Computed values

| Crystal | Symmetry | System | Functional | Result |
|---|---|---|---|---|
| Cu2UO2(AsO4)2 | C2/m | - | r2SCAN+U | mean atoms-in-molecules (AIM) basin volume for Cu 10.3 Å^3; mean atoms-in-molecules (AIM) basin volume for U 14.9 Å^3; mean atoms-in-molecules (AIM) basin volume for As 7.9 Å^3; mean atoms-in-molecules (AIM) basin volume for O 15.8 Å^3 |
| trigonal K4MgTi4Te9 | #156 | double counting: fixed, kelvin: 600 | PBEsol+DMFT at 600 K with a fixed double counting | magnetic-ion contribution to the states at the poorer edge of the DMFT gap (0 if there is no gap or a wide band sets it) 0.00 % |